{"compound": "amorphous Si75Al16B9 oxynitride with 55% N", "method": "r2SCAN+rVV10", "remark": "a learned potential made the glass", "longitudinal speed of sound [km/s]": 8.42, "transverse sound velocity vt [km/s]": 4.88}
{"compound": "Pd2Si", "space_group": "P-62m", "lab value": "Debye temperature = 337 K (calorimetric, low-temperature specific heat)", "method": "vdW-DF-cx", "longitudinal sound speed [km/s]": 5.34, "vT [km/s]": 2.41, "T_Debye [K]": 326}
{"compound": "cubic Li2Pd3B", "space_group": "P4332", "lab value": "Debye temperature = 221 K (cubic, calorimetric, low-temperature fit, normal state at 7 T, heat capacity)", "method": "GGA-PBE", "longitudinal sound speed [km/s]": 4.70, "vT [km/s]": 2.07, "T_Debye [K]": 290}
{"compound": "amorphous silicon boron oxynitride (B/(Si+B) = 0.18, N/(N+O) = 0.25)", "method": "r2SCAN+rVV10", "remark": "a learned potential made the glass; the cells have voids", "longitudinal speed of sound [km/s]": 7.01, "transverse sound velocity vt [km/s]": 4.10}